Calculated properties

formula & symmetry & theory & remark & result \\
\hline
Y$_{3}$C & C2/m, no. 12 & rev-vdW-DF2 & - & cell volume 398.7 Å³; number of atoms in the cell 16 \\
NbWSnP & Imm2 & LDA & - & cell volume 137.7 Å³; number of formula units Z 2 \\
Ba$_{2}$CrO$_{3}$F & P4/nmm, no. 129 & r²SCAN+U & - & cell volume (Z = 2) 217.6 Å³; volume per atom 15.54 Å³ \\
InTe & R$\bar{3}$m, no. 166 & r²SCAN+D3(BJ) & - & cell volume (hexagonal axes, 12 atoms) 433.3 Å³; volume per atom 36.11 Å³ \\
NaMo$_{3}$O$_{8}$ & Amm2, no. 38 & r2SCAN & - & cell volume (Z = 2) 298.1 Å³; volume per atom 12.42 Å³ \\
In$_{3}$AlSbPAs$_{2}$ & Cm, no. 8 & PET-MAD-S 1.6 (machine-learned potential) & - & cell volume (16 atoms) 443.0 Å³ \\
Ni$_{2}$N & Pnnm, no. 58 & SevenNet-0 (machine-learned potential) & doubtful: it relaxed to a cell whose proportions differ from the given one's by over 8% & cell volume (Z = 2) 56.49 Å³ \\
K$_{4}$CuIn$_{5}$Se$_{10}$ & Cc, no. 9 & r2SCAN & - & cell volume (80 atoms) 2347 Å³ \\
ZrSi & Fm$\bar{3}$m, no. 225 & LDA & - & cell volume (8 atoms) 149.1 Å³ \\
Ga$_{3}$PAs$_{2}$ & Imm2, no. 44 & r2SCAN & - & cell volume 262.3 Å³; number of atoms in the cell 12; volume per atom 21.86 Å³ \\
SnPo$_{2}$ & P$\bar{3}$m1, no. 164 & r2SCAN & - & cell volume 103.1 Å³; number of formula units Z 1 \\
Na2In2OSe3 & C2 & MACE-MPA-0+D3(BJ) (machine-learned potential) & - & cell volume (Z = 2) 390.3 Å³ \\